Q: What does PET-OMAD-S (machine-learned potential) give for InPt2Zr (P4/mmm)?
A: The ΔE vs. Fm-3m order is 129.8 meV/atom.